Computed values

We ran r²SCAN+U on CaFeO2Cl (space group C2/m) and found that its maximum phonon frequency is 659 cm-1, its highest long-wavelength LO phonon frequency ωLO is 659 cm-1, its arithmetic mean of the phonon frequencies is 293 cm-1, its Debye temperature from the mean lattice vibrational frequency is 563 K, its widest gap in the phonon density of states is 0 cm-1 and its zero-point energy is 54.6 meV/atom.
When NdAg₂In (space group No. 225) is calculated with r2SCAN, the maximum phonon frequency is 146 cm-1, the arithmetic mean of the phonon frequencies is 90 cm-1, the Debye temperature from the mean lattice vibrational frequency is 173 K, the widest gap in the phonon density of states is 12 cm-1, the zero-point energy is 16.7 meV/atom and the specific heat cv at 298 K is 0.206 J/g·K.